With r²SCAN+rVV10, we obtain for triclinic C32H32N2O2 [P-1, triclinic] an energy separation ΔE to the next valence band of 0.55 eV.